Calculated properties

Task: estimate the HSE06 result for AgGeNO (Pmmn) (remark: doubtful: it relaxed to a cell whose proportions differ from the given one's by over 8%).
Answer: minimum optical phonon frequency ω_min at the Γ point (imaginary modes negative) 22.27 1/cm

Task: estimate the r2SCAN result for AgHg2InS4 (Cm).
Answer: mean atomic volume 25.4 Å3/atom

Q: What does r2SCAN+rVV10 give for Sm2CuS (Cmcm)?
A: The formation energy is -1.27 eV atom⁻¹.

Q: What does HSE06 give for PdAs2O6 (0001) (P-31m) (terminated by half a plane of Pd, with 3 O beneath, from the bulk band edges)?
A: The E_vac − E_VBM is 6.75 eV.

Q: What does r2SCAN give for PdTe (Fm-3m)?
A: The g(E_F) is 0.56 per eV per atom.

Q: What does r2SCAN give for Ti7TaC8 (Fm-3m)?
A: The plasma energy ħω_p is 4.5 eV, the rms Fermi velocity is 0.70 ×10⁶ m/s, the Allen–Dynes logarithmically averaged phonon energy is 46 meV, the ħω̄_2 is 57 meV, the λ⟨(ħω)²⟩ is 960 meV² and the median phonon energy weighted by α²F(ω)/ω is 64 meV.

Task: estimate the r2SCAN result for YTiC2 (P63/mmc).
Answer: unscreened plasma energy of the conduction electrons 3.74 eV, minimum principal-axis bare plasma energy ħω_p,min 3.35 eV, ħω of the lowest plasmon 14.08 eV, interband absorption onset energy 0.77 eV, fraction of incident sunlight absorbed by an opaque specimen 62 % and daylight transmittance of a 10 nm film 51 %

Q: What does r2SCAN+rVV10 give for NiAs-type MgTe (P63/mmc)?
A: The one-dimensional r.m.s. amplitude of vibration of magnesium atoms at 298 K is 0.123 Å and the one-dimensional r.m.s. amplitude of vibration of tellurium atoms at 298 K is 0.098 Å.

Task: estimate the HSE06 result for SrRh2Ga2 (1 0 0) (P4/nmm) (4.3 Å slab).
Answer: computed band gap E_g 0.00 eV

Q: What does r2SCAN give for Sc3AgAl3Si2 (11-20) (P-62m) (terminated by 2 Al, with AgSi2 beneath)?
A: The work function φ is 4.21 eV.

Task: estimate the GW (G0W0@r2SCAN) result for BeCN2 (R-3m).
Answer: computed band gap E_g 6.14 eV

Q: What does r2SCAN+rVV10 give for P63/mmc Ti(0001)/P-4m2 InGaSb2(100) [zincblende (110)]?
A: The shortest interfacial contact distance is 2.60 Å and the dipole-induced potential shift at the interface is 0.28 eV.

Task: estimate the r2SCAN+rVV10 result for TiC2N6H12F6 (C2/m).
Answer: specific heat capacity at constant volume c_V (T = 298 K) 1.17 J/g·K

Q: What does r2SCAN give for LaMgIr2Ge2 (P-3m1)?
A: The formation energy is -0.70 eV atom⁻¹.

Task: estimate the r2SCAN result for Ba4ZnGa3 (Pmm2).
Answer: plasma frequency 2.57 eV, square root of the mean-square Fermi velocity 3.38 ×10⁵ m/s, electrical resistivity times electron MFP 27.0 ×10⁻¹⁶ Ω m², ħω_p,min 1.59 eV, maximum Drude plasma frequency 3.64 eV and ρλ along the most favorable axis 14.2 ×10⁻¹⁶ Ω m²

Q: What does r2SCAN give for Zn2Te2O7 (P1)?
A: The K_0 is 67 GPa.

Q: What does r2SCAN + spin-orbit coupling give for conduction electrons in RbAlO2 (Fd-3m)?
A: The Seebeck coefficient S at T = 900 K and doping concentration 1e+18 cm⁻³ is -518 μV K⁻¹, the Seebeck coefficient S at T = 900 K and doping concentration 1e+19 cm⁻³ is -321 μV K⁻¹ and the Seebeck coefficient S at T = 900 K and doping concentration 1e+20 cm⁻³ is -142 μV K⁻¹.

Q: What does B1WC give for Mo4S6TeSe (Pm)?
A: The computed minimum vertical band gap is 1.722 eV.

Task: estimate the r2SCAN+U result for ZnMn2F6 (P42/mnm).
Answer: Zn c-axis RMS displacement at 298 K 0.080 Å, square root of the mean-square displacement (MSD) of Zn along an axis normal to c at 298 K 0.094 Å, Mn c-axis RMS displacement at 298 K 0.083 Å, square root of the mean-square displacement (MSD) of Mn along an axis normal to c at 298 K 0.098 Å, F c-axis RMS displacement at 298 K 0.101 Å and square root of the mean-square displacement (MSD) of F along an axis normal to c at 298 K 0.125 Å

Q: What does r2SCAN give for Sc4HfRu (P4/mmm)?
A: The optical dielectric constant (real part, 633 nm) is -2.4 and the ε″(633 nm) is 13.

Q: What does r2SCAN give for ordered HfGa0.5Al2.5 (Pbam)?
A: The reflectivity for light of wavelength 450 nm is 50 %, the reflectivity for light of wavelength 550 nm is 45 %, the reflectivity for light of wavelength 633 nm is 50 % and the reflectivity for light of wavelength 650 nm is 53 %.

Q: What does r2SCAN give for Ni3Pt2Al4 (C2/m)?
A: The ε″ (interband, 3 eV) is 10 and the ε″ (interband, 5 eV) is 7.6.

Q: What does SevenNet-l3i5 (machine-learned potential) give for PtCu15 (P-6m2)?
A: The mean atomic volume is 12.1 Å3/atom.

Task: estimate the r2SCAN result for Ba2Ir3O10 (1 0 0) (C2/m) (terminated by half a plane of O, with O beneath).
Answer: perpendicular relaxation of the outermost oxygen atoms away from the slab's central plane -0.20 Å